Simulation summary

r2SCAN+rVV10 predicts that Pnma Ca2Si(001) on Fm-3m K2Pt(111) has a work of separation W_sep of 0.85 J m-2, a shortest distance across the interface of 2.82 Å and an interface dipole potential of 1.41 eV.
r2SCAN+rVV10 gives hexagonal WC(10-10) with a tetragonal Pd4S(110) overlayer, fit 2 a work of separation W_sep of 3.85 J m-2, a shortest distance across the interface of 1.98 Å and a contact potential Vc of -0.694 eV.
r2SCAN+rVV10 predicts that orthorhombic Ca2Si(011) with an orthorhombic Ca2Ge(011) overlayer, fit 3 has a work of separation W_sep of 1.83 J m-2, a shortest distance across the interface of 2.96 Å and an interface dipole potential of 0.0240 eV.
r2SCAN+rVV10 predicts that Fm-3m TiN(100) on F-43m LuNiSb(110) (remark: this method failed a lab check: work of separation) has a work of separation W_sep of 1.43 J m-2.
r2SCAN+rVV10 gives rhombohedral BaSiF6(10-10) with an orthorhombic BaPd(010) overlayer (remark: this method failed a lab check: work of separation) a work of separation W_sep of 0.30 J m-2.
r2SCAN+rVV10 gives rhombohedral CuCrO2(1-102) with a tetragonal MgF2(100) overlayer a work of separation W_sep of 0.86 J m-2, a shortest distance across the interface of 1.99 Å and an interface dipole potential of 0.56 eV.
r2SCAN+rVV10 gives tetragonal Pb2ZrTiO6(110) [perovskite (100)] with a cubic Ag3PO4(100) overlayer a work of separation W_sep of 1.48 J m-2 and a shortest distance across the interface of 2.08 Å.
r2SCAN+rVV10 predicts that Fm-3m Cu(100) on Ia-3 Ho2O3(110) (remark: this method failed a lab check: work of separation) has a work of separation W_sep of 1.27 J m-2.
r2SCAN+rVV10 predicts that Pm-3m HoTl(110) on P42/n Zr3Si(100) has a work of separation W_sep of 2.53 J m-2, a shortest distance across the interface of 2.83 Å and a contact potential Vc of 0.212 eV.
r2SCAN+rVV10 gives CoSi(110) (FeSi type) covered by Cd(0001) a work of separation W_sep of 1.41 J m-2, a W_adh (upper limit 2 × metal surface energy) of 0.92 J m-2, an angle of contact of 0 degrees and a vertical distance across the interface of 2.05 Å.
r2SCAN+rVV10 predicts that tetragonal NbAs(103) with a hexagonal YCu5(10-10) overlayer has a work of separation W_sep of 2.47 J m-2, a shortest distance across the interface of 2.22 Å and a contact potential Vc of -1.49 eV.
r2SCAN+rVV10 predicts that rhombohedral Bi(01-15) with an orthorhombic Y4C5(010) overlayer has a work of separation W_sep of 1.46 J m-2, a shortest distance across the interface of 2.33 Å and a contact potential Vc of -0.87 eV.
r2SCAN+rVV10 gives monoclinic Y2SiO5(10-1) with an orthorhombic Mo2C(101) overlayer (remark: this method failed a lab check: work of separation) a work of separation W_sep of 1.96 J m-2.
r2SCAN+rVV10 predicts that tetragonal In(001) with a cubic PdCu3(100) overlayer has a work of separation W_sep of 2.61 J m-2, a shortest distance across the interface of 2.52 Å and a contact potential Vc of 0.92 eV.
r2SCAN+rVV10 gives P42/nmc HfO2(101) on Fd-3m Ge(111), fit 2 a work of separation W_sep of 1.04 J m-2, a shortest distance across the interface of 1.90 Å and an interface dipole potential of -1.03 eV.
r2SCAN+rVV10 predicts that rhombohedral Al2O3(01-12) with a monoclinic MgWO4(010) overlayer has a work of separation W_sep of 1.82 J m-2, a shortest distance across the interface of 1.94 Å and an interface dipole potential of -1.26 eV.
r2SCAN+rVV10 predicts that orthorhombic Ba3GeO(010) with an orthorhombic ZnGeN2(010) overlayer has a work of separation W_sep of 1.69 J m-2 and a shortest distance across the interface of 1.80 Å.
r2SCAN+rVV10 predicts that hexagonal K3Sb(0001) with a rhombohedral InF3(0001) overlayer has a work of separation W_sep of 1.54 J m-2, a shortest distance across the interface of 2.44 Å and an interface dipole potential of 2.48 eV.
r2SCAN+rVV10 predicts that hexagonal SrCuAs(0001) with an orthorhombic W2C(101) overlayer (remark: this method failed a lab check: work of separation) has a work of separation W_sep of 1.96 J m-2.
r2SCAN+rVV10 predicts that Pb(001) on YOF(0001) (rhombohedral oxyfluoride structure) (remark: this method failed a lab check: a work of adhesion's change between two substrates) has a work of separation W_sep of 0.30 J m-2, a W_adh (upper limit 2 × metal surface energy) of 0.30 J m-2 and an angle of contact of 111 degrees.
r2SCAN+rVV10 predicts that P-62m CaAgP(10-10) on Fm-3m PbSe(100) has a work of separation W_sep of 1.05 J m-2 and a shortest distance across the interface of 2.72 Å.
r2SCAN+rVV10 gives trigonal Li2CeN2(0001) with a cubic CoSi2(111) overlayer (remark: this method failed a lab check: work of separation) a work of separation W_sep of 2.01 J m-2.
r2SCAN+rVV10 gives SrO-terminated SrTiO3(001) (cubic perovskite type) covered by TiN(001) (remark: the interface didn't stay intact; this method failed a lab check: a work of adhesion's change between two substrates) a work of separation W_sep of 0.81 J m-2, a W_adh (upper limit 2 × metal surface energy) of 0.81 J m-2 and an angle of contact of 123 degrees.
r2SCAN+rVV10 predicts that cubic BaSnO3(100) with a cubic YMg(100) overlayer (remark: this method failed a lab check: work of separation) has a work of separation W_sep of 4.81 J m-2.